Calculated properties

PBEsol run on orthorhombic Y2S2Te [Immm, #71] finished: unit cell volume (Z = 2) = 291.6 Å³, volume per atom = 29.16 Å³
MACE-MPA-0 (machine-learned potential) run on SnGePb3 [Cm] finished: volume of the unit cell = 740.4 Å³, number of atoms in the cell = 20
PET-MAD-S 1.6 (machine-learned potential) run on trigonal CdZn7S7Se [P3m1, #156] finished: unit cell volume = 329.4 Å³, number of formula units Z = 1
r2SCAN+U run on monoclinic Cu2TiO3 [C2/m, #12] finished: unit cell volume = 276.5 Å³, number of atoms in the cell = 24
MACE-MPA-0 (machine-learned potential) run on CsCl-type DyCd finished: unit cell volume (2 atoms) = 52.58 Å³
LDA run on Na3Cd2Bi3 [Cmcm] finished: volume of the unit cell = 908.5 Å³, number of atoms in the cell = 32
PBE run on monoclinic YNb [Cm, #8] finished: conventional cell volume = 295.2 Å³, number of formula units Z = 6, volume per atom = 24.60 Å³
rev-vdW-DF2 run on monoclinic As3S2 [C2/m, #12] finished: cell volume V (10 atoms) = 202.9 Å³, volume per atom = 20.29 Å³
PBEsol run on orthorhombic ScInZr2B4 [Cmmm, #65] finished: unit cell volume = 229.1 Å³, number of formula units Z = 2
PBEsol run on tetragonal MgZrAu [P4/nmm, #129] finished: cell volume V = 118.6 Å³, number of formula units Z = 2
SevenNet-0+D3(BJ) (machine-learned potential) run on c-BN finished: cell volume V (8 atoms) = 46.71 Å³
PBEsol run on monoclinic MgAg2SiS2Se2 [C2, #5] finished: cell volume V = 363.4 Å³, number of formula units Z = 2
SCAN run on rhombohedral ordered Hf0.5Ti0.5C [R-3m, #166] finished: cell volume V (hexagonal axes, 12 atoms) = 134.5 Å³
PBEsol run on KCuMoN2 [P-4m2] finished: cell volume (5 atoms) = 80.78 Å³
r2SCAN run on tetragonal Nb4W [I4/m, #87] finished: cell volume V (10 atoms) = 175.1 Å³, volume per atom = 17.51 Å³
SOGGA run on LaCu5 [F-43m] finished: conventional cell volume (Z = 4) = 351.1 Å³
PET-OMat-S (machine-learned potential) run on Mg2InSn [Cmmm] finished: unit cell volume = 190.1 Å³, number of atoms in the cell = 8
r2SCAN+rVV10 run on monoclinic Sr3Ag2As4 [C2/m, #12] finished: unit-cell volume (18 atoms) = 450.2 Å³
PBEsol run on SrAuO2 [R-3m] finished: volume of the conventional unit cell (hexagonal axes) = 233.6 Å³, number of atoms in the cell = 12, volume per atom = 19.47 Å³
EAM (force field) run on tetragonal Ta5Ni [P4/mmm, #123] finished: volume of the unit cell = 100.2 Å³, number of formula units Z = 1
r2SCAN run on trigonal Sc2TiN3 [P-3m1, #164] finished: unit-cell volume = 63.78 Å³, number of formula units Z = 1
HSE06 run on orthorhombic TaAs [Pnma, #62] finished: unit cell volume = 140.6 Å³, number of atoms in the cell = 8, volume per atom = 17.58 Å³
PBEsol run on AlB2-type MgB2 [P6/mmm, #191] finished: volume of the conventional unit cell (3 atoms) = 28.45 Å³, volume per atom = 9.482 Å³
PBEsol run on InTe [I4/mcm] finished: volume of the unit cell = 489.5 Å³, number of formula units Z = 8
SevenNet-l3i5+D3(BJ) (machine-learned potential) run on monoclinic TlTaO4 [P2/c, #13] finished: conventional cell volume = 156.0 Å³, number of formula units Z = 2
r2SCAN+rVV10 run on tetragonal YScInN3 [P4/nmm, #129] finished: volume of the conventional unit cell (12 atoms) = 154.6 Å³
r2SCAN run on orthorhombic Cu4Ag [Pmmn, #59] finished: unit cell volume (10 atoms) = 127.0 Å³
r2SCAN run on rhombohedral Na2BrCl3 [R-3m, #166] finished: volume of the unit cell (hexagonal axes) = 477.7 Å³, number of formula units Z = 3
PBEsol run on Mg2BC2 [I4/mmm] finished: unit cell volume = 114.3 Å³, number of formula units Z = 2, volume per atom = 11.43 Å³
r2SCAN run on hexagonal Ti4AlSiN2 [P-6m2, #187] finished: volume of the conventional unit cell = 101.2 Å³, number of atoms in the cell = 8
r2SCAN run on Pb2BiTe4 [R-3m] finished: unit-cell volume (hexagonal axes) = 748.4 Å³, number of formula units Z = 3
PBEsol run on tetragonal ScPt2Co [P4/mmm, #123] finished: volume of the conventional unit cell = 58.07 Å³, number of atoms in the cell = 4